Computed values

formula & space group & case & method & remark & result \\
\hline
ordered GeSe0.5S0.5 & No. 160 & CB electrons & HSE06 + spin-orbit coupling & - & max. power factor/τ (T = 300 K) 16 ×10¹⁰ W/(m K² s); max. power factor/τ (T = 600 K) 41 ×10¹⁰ W/(m K² s); max. power factor/τ (T = 900 K) 70 ×10¹⁰ W/(m K² s) \\
half-Heusler HoPtBi & - & holes & hybrid DFT (HSE06) & - & max. power factor/τ (T = 300 K) 8.5 ×10¹⁰ W/(m K² s); max. power factor/τ (T = 600 K) 22 ×10¹⁰ W/(m K² s); max. power factor/τ (T = 900 K) 39 ×10¹⁰ W/(m K² s) \\
Ba4As2S & No. 122 & holes & HSE06 + spin-orbit coupling & - & max. power factor/τ (T = 300 K) 11 ×10¹⁰ W/(m K² s); max. power factor/τ (T = 600 K) 17 ×10¹⁰ W/(m K² s); max. power factor/τ (T = 900 K) 18 ×10¹⁰ W/(m K² s) \\
beta-Al2TiO5 & Cmcm & holes & r²SCAN + spin-orbit coupling & - & max. power factor/τ (T = 300 K) 6.9 ×10¹⁰ W/(m K² s); max. power factor/τ (T = 600 K) 21 ×10¹⁰ W/(m K² s); max. power factor/τ (T = 900 K) 34 ×10¹⁰ W/(m K² s) \\
MgIn2Te2Se2 & C2 & holes & HSE06 + spin-orbit coupling & - & peak thermoelectric power factor per relaxation time at room temperature for a thermopower magnitude of 100 μV/K or more 5.9 ×10¹⁰ W/(m K² s) \\
Cs2NaVO4 & P21/m & electrons & r²SCAN + spin-orbit coupling & - & max. power factor/τ (T = 300 K) 9.2 ×10¹⁰ W/(m K² s); max. power factor/τ (T = 600 K) 11 ×10¹⁰ W/(m K² s); max. power factor/τ (T = 900 K) 9.6 ×10¹⁰ W/(m K² s) \\
BaCaSi & No. 129 & CB electrons & HSE06 + spin-orbit coupling & - & max. power factor/τ (T = 300 K) 2.7 ×10¹⁰ W/(m K² s); max. power factor/τ (T = 600 K) 7.1 ×10¹⁰ W/(m K² s); max. power factor/τ (T = 900 K) 12 ×10¹⁰ W/(m K² s) \\
Zr3Pd4Bi2Sb2 & I-42m & holes & r²SCAN + spin-orbit coupling & The undoped crystal's own electrons and holes change the coefficient by 10 μV/K or more up to 10¹⁸ per cm³ at 600 K and up to 10¹⁹ at 900 K, and the second set's often at heavier doping and lower temperature too. Those values, of which some even have their sign reversed, hang on the gap, and on giving electrons and holes the same relaxation time. HSE06 gives these bands a gap of 0.78 eV & peak thermoelectric power factor per relaxation time at room temperature for a thermopower magnitude of 100 μV/K or more 16 ×10¹⁰ W/(m K² s) \\
La3Si6N11 & No. 100 & holes & r²SCAN + spin-orbit coupling & - & max. power factor/τ (T = 300 K) 4.8 ×10¹⁰ W/(m K² s); max. power factor/τ (T = 600 K) 9.3 ×10¹⁰ W/(m K² s); max. power factor/τ (T = 900 K) 11 ×10¹⁰ W/(m K² s) \\
La3ONSe2 & No. 12 & holes & r²SCAN + spin-orbit coupling & - & max. power factor/τ (T = 300 K) 7.7 ×10¹⁰ W/(m K² s); max. power factor/τ (T = 600 K) 11 ×10¹⁰ W/(m K² s); max. power factor/τ (T = 900 K) 14 ×10¹⁰ W/(m K² s) \\
Ca2BiO2(AsO4) & No. 36 & holes & HSE06 + spin-orbit coupling & The holes are so heavy that they may hop rather than move in bands, which the calculation assumes & max. power factor/τ (T = 300 K) 7.6 ×10¹⁰ W/(m K² s); max. power factor/τ (T = 600 K) 11 ×10¹⁰ W/(m K² s); max. power factor/τ (T = 900 K) 11 ×10¹⁰ W/(m K² s) \\
Cu2HgSiS4 & No. 121 & CB electrons & HSE06 + spin-orbit coupling & - & max. power factor/τ (T = 300 K) 4.7 ×10¹⁰ W/(m K² s); max. power factor/τ (T = 600 K) 15 ×10¹⁰ W/(m K² s); max. power factor/τ (T = 900 K) 29 ×10¹⁰ W/(m K² s) \\
4H-germanium & No. 194 & CB electrons & r²SCAN + spin-orbit coupling & The undoped crystal's own electrons and holes change the coefficient by 10 μV/K or more up to 10¹⁹ per cm³ at 600 K and up to 10¹⁹ at 900 K, and the second set's often at heavier doping and lower temperature too. Those values hang on the gap, and on giving electrons and holes the same relaxation time. r2SCAN usually makes a gap too narrow & peak thermoelectric power factor per relaxation time at room temperature for a thermopower magnitude of 100 μV/K or more 3.8 ×10¹⁰ W/(m K² s) \\
Sc3TaO7 & No. 20 & holes & r²SCAN + spin-orbit coupling & - & max. power factor/τ (T = 300 K) 12 ×10¹⁰ W/(m K² s); max. power factor/τ (T = 600 K) 19 ×10¹⁰ W/(m K² s); max. power factor/τ (T = 900 K) 22 ×10¹⁰ W/(m K² s) \\
SbSe & No. 44 & holes & r²SCAN + spin-orbit coupling & The undoped crystal's own electrons and holes change the coefficient by 10 μV/K or more up to 10²⁰ per cm³ at 300 K, up to 10²⁰ at 600 K and up to 10²⁰ at 900 K, and the second set's often at heavier doping and lower temperature too. Those values, of which some even have their sign reversed, hang on the overlap, and on giving electrons and holes the same relaxation time. r2SCAN can close a real gap. HSE06 gives these bands a gap of 0.02 eV & max. power factor/τ (T = 300 K) 19 ×10¹⁰ W/(m K² s); max. power factor/τ (T = 600 K) 56 ×10¹⁰ W/(m K² s); max. power factor/τ (T = 900 K) 90 ×10¹⁰ W/(m K² s) \\
dinitrogen tetraoxide & No. 2 & CB electrons & HSE06 + spin-orbit coupling & - & max. power factor/τ (T = 300 K) 12 ×10¹⁰ W/(m K² s); max. power factor/τ (T = 600 K) 24 ×10¹⁰ W/(m K² s); max. power factor/τ (T = 900 K) 30 ×10¹⁰ W/(m K² s) \\
Ca4Ta6O19 & No. 197 & holes & HSE06 + spin-orbit coupling & - & max. power factor/τ (T = 300 K) 14 ×10¹⁰ W/(m K² s); max. power factor/τ (T = 600 K) 16 ×10¹⁰ W/(m K² s); max. power factor/τ (T = 900 K) 16 ×10¹⁰ W/(m K² s) \\
lonsdaleite elemental silicon & - & holes & r²SCAN + spin-orbit coupling & The undoped crystal's own electrons and holes change the coefficient by 10 μV/K or more up to 10¹⁸ per cm³ at 600 K and up to 10¹⁹ at 900 K, and the second set's often at heavier doping and lower temperature too. Those values, of which some even have their sign reversed, hang on the gap, and on giving electrons and holes the same relaxation time. r2SCAN usually makes a gap too narrow. HSE06 gives these bands a gap of 0.95 eV & max. power factor/τ (T = 300 K) 5.3 ×10¹⁰ W/(m K² s); max. power factor/τ (T = 600 K) 15 ×10¹⁰ W/(m K² s); max. power factor/τ (T = 900 K) 29 ×10¹⁰ W/(m K² s) \\
SrHfSi3O9 & No. 188 & CB electrons & r²SCAN + spin-orbit coupling & - & max. power factor/τ (T = 300 K) 2.9 ×10¹⁰ W/(m K² s); max. power factor/τ (T = 600 K) 7.8 ×10¹⁰ W/(m K² s); max. power factor/τ (T = 900 K) 14 ×10¹⁰ W/(m K² s) \\
Ba2ZnBiSb & No. 36 & holes & HSE06 + spin-orbit coupling & - & max. power factor/τ (T = 300 K) 2.9 ×10¹⁰ W/(m K² s); max. power factor/τ (T = 600 K) 9.3 ×10¹⁰ W/(m K² s); max. power factor/τ (T = 900 K) 16 ×10¹⁰ W/(m K² s) \\
SbOF3 & No. 2 & holes & HSE06 + spin-orbit coupling & The holes are so heavy that they may hop rather than move in bands, which the calculation assumes & max. power factor/τ (T = 300 K) 5.1 ×10¹⁰ W/(m K² s); max. power factor/τ (T = 600 K) 5.7 ×10¹⁰ W/(m K² s); max. power factor/τ (T = 900 K) 5.4 ×10¹⁰ W/(m K² s) \\
cubic thorium(IV) oxide & - & CB electrons & r²SCAN + spin-orbit coupling & - & max. power factor/τ (T = 300 K) 68 ×10¹⁰ W/(m K² s); max. power factor/τ (T = 600 K) 96 ×10¹⁰ W/(m K² s); max. power factor/τ (T = 900 K) 110 ×10¹⁰ W/(m K² s) \\
CdSc2S4 thiospinel & - & holes & HSE06 + spin-orbit coupling & - & max. power factor/τ (T = 300 K) 12 ×10¹⁰ W/(m K² s); max. power factor/τ (T = 600 K) 35 ×10¹⁰ W/(m K² s); max. power factor/τ (T = 900 K) 58 ×10¹⁰ W/(m K² s) \\
Cu3TaTe3Se & No. 160 & holes & HSE06 + spin-orbit coupling & - & max. power factor/τ (T = 300 K) 5.0 ×10¹⁰ W/(m K² s); max. power factor/τ (T = 600 K) 17 ×10¹⁰ W/(m K² s); max. power factor/τ (T = 900 K) 29 ×10¹⁰ W/(m K² s) \\
NaBaScSi2O7 & No. 11 & CB electrons & r²SCAN + spin-orbit coupling & - & max. power factor/τ (T = 300 K) 4.5 ×10¹⁰ W/(m K² s); max. power factor/τ (T = 600 K) 10 ×10¹⁰ W/(m K² s); max. power factor/τ (T = 900 K) 17 ×10¹⁰ W/(m K² s) \\
Cu3Au-type ZrPt3 & - & holes & r²SCAN + spin-orbit coupling & The undoped crystal's own electrons and holes change the coefficient by 10 μV/K or more up to 10²⁰ per cm³ at 300 K, up to 10²⁰ at 600 K and up to 10²⁰ at 900 K, and the second set's often at heavier doping and lower temperature too. Those values, of which some even have their sign reversed, hang on the overlap, and on giving electrons and holes the same relaxation time. HSE06 gives these bands no gap & max. power factor/τ (T = 300 K) 0.39 ×10¹⁰ W/(m K² s); max. power factor/τ (T = 600 K) 0.25 ×10¹⁰ W/(m K² s); max. power factor/τ (T = 900 K) 0.83 ×10¹⁰ W/(m K² s) \\
Ca2ScGaS5 & No. 36 & holes & HSE06 + spin-orbit coupling & - & max. power factor/τ (T = 300 K) 6.2 ×10¹⁰ W/(m K² s); max. power factor/τ (T = 600 K) 16 ×10¹⁰ W/(m K² s); max. power factor/τ (T = 900 K) 25 ×10¹⁰ W/(m K² s) \\
CdAlCl4 & No. 2 & CB electrons & HSE06 + spin-orbit coupling & - & max. power factor/τ (T = 300 K) 3.4 ×10¹⁰ W/(m K² s); max. power factor/τ (T = 600 K) 8.3 ×10¹⁰ W/(m K² s); max. power factor/τ (T = 900 K) 11 ×10¹⁰ W/(m K² s) \\
B1 strontium monosulfide & - & holes & r²SCAN + spin-orbit coupling & - & max. power factor/τ (T = 300 K) 11 ×10¹⁰ W/(m K² s); max. power factor/τ (T = 600 K) 37 ×10¹⁰ W/(m K² s); max. power factor/τ (T = 900 K) 69 ×10¹⁰ W/(m K² s) \\
Ba2Ta2O7 & No. 74 & CB electrons & r²SCAN + spin-orbit coupling & - & max. power factor/τ (T = 300 K) 4.6 ×10¹⁰ W/(m K² s); max. power factor/τ (T = 600 K) 13 ×10¹⁰ W/(m K² s); max. power factor/τ (T = 900 K) 20 ×10¹⁰ W/(m K² s) \\
HgCd2Te3 & No. 36 & holes & r²SCAN + spin-orbit coupling & The undoped crystal's own electrons and holes change the coefficient by 10 μV/K or more up to 10¹⁸ per cm³ at 600 K and up to 10¹⁹ at 900 K, and the second set's often at heavier doping and lower temperature too. Those values, of which some even have their sign reversed, hang on the gap, and on giving electrons and holes the same relaxation time. r2SCAN usually makes a gap too narrow. HSE06 gives these bands a gap of 0.76 eV & max. power factor/τ (T = 300 K) 4.6 ×10¹⁰ W/(m K² s); max. power factor/τ (T = 600 K) 13 ×10¹⁰ W/(m K² s); max. power factor/τ (T = 900 K) 24 ×10¹⁰ W/(m K² s) \\
YF3 & P-3c1 & holes & HSE06 + spin-orbit coupling & - & max. power factor/τ (T = 300 K) 6.8 ×10¹⁰ W/(m K² s); max. power factor/τ (T = 600 K) 14 ×10¹⁰ W/(m K² s); max. power factor/τ (T = 900 K) 15 ×10¹⁰ W/(m K² s) \\